Simulation summary

Task: estimate the LDA result for CsAgBr2 [#166].
Answer: cell volume (hexagonal axes) 359.6 Å³, number of formula units Z 3 and volume per atom 29.96 Å³